Computed values

Crystal, Symmetry, System, Method, Result
Sr2Ag2RuO6, C2/m, 99Ru Mössbauer spectrum, r2SCAN, Ru Mössbauer shift δ (w.r.t. Ru metal) 0.22 mm/s; Mössbauer quadrupole coupling of ruthenium 1.07 mm/s; ruthenium electric field gradient (Vzz) 13.8 ×10²¹ V/m²; (Vxx − Vyy)/Vzz at the Ru site 0.69
Ga4RuLa, Cmcm, 99Ru Mössbauer parameters, r2SCAN, Ru Mössbauer shift δ (w.r.t. Ru metal) -0.33 mm/s; Mössbauer quadrupole coupling of ruthenium -0.37 mm/s; ruthenium electric field gradient (Vzz) -4.83 ×10²¹ V/m²; (Vxx − Vyy)/Vzz at the Ru site 0.48
La2RuZn3, R-3m, 99Ru Mössbauer spectrum, r2SCAN, Ru Mössbauer shift δ (w.r.t. Ru metal) -0.31 mm/s; Mössbauer quadrupole coupling of ruthenium 0.02 mm/s; ruthenium electric field gradient (Vzz) 0.27 ×10²¹ V/m²; (Vxx − Vyy)/Vzz at the Ru site 0.00
Heusler SnHfRu2, Fm-3m, 99Ru Mössbauer parameters, r2SCAN, Ru Mössbauer shift δ (w.r.t. Ru metal) -0.56 mm/s; Mössbauer quadrupole coupling of ruthenium 0.00 mm/s
YRuIn4, Pmma, 99Ru Mössbauer spectrum, r2SCAN, Ru Mössbauer shift δ (w.r.t. Ru metal) -0.54 mm/s; Mössbauer quadrupole coupling of ruthenium -0.06 mm/s; ruthenium electric field gradient (Vzz) -0.79 ×10²¹ V/m²; (Vxx − Vyy)/Vzz at the Ru site 0.82
CaMg2RuH8, P-3m1, 99Ru Mössbauer spectrum, r2SCAN, Ru Mössbauer shift δ (w.r.t. Ru metal) -0.08 mm/s; Mössbauer quadrupole coupling of ruthenium 0.07 mm/s; ruthenium electric field gradient (Vzz) 0.93 ×10²¹ V/m²; (Vxx − Vyy)/Vzz at the Ru site 0.00
CeRu4Sb12, Im-3, 99Ru Mössbauer spectrum, r2SCAN, Ru Mössbauer shift δ (w.r.t. Ru metal) -0.51 mm/s; Mössbauer quadrupole coupling of ruthenium 0.44 mm/s; ruthenium electric field gradient (Vzz) 5.72 ×10²¹ V/m²; (Vxx − Vyy)/Vzz at the Ru site 0.00
Mg2Ru2In, Cmmm, 99Ru Mössbauer spectrum, r2SCAN, Ru Mössbauer shift δ (w.r.t. Ru metal) -0.18 mm/s; Mössbauer quadrupole coupling of ruthenium 0.27 mm/s; ruthenium electric field gradient (Vzz) 3.43 ×10²¹ V/m²; (Vxx − Vyy)/Vzz at the Ru site 0.81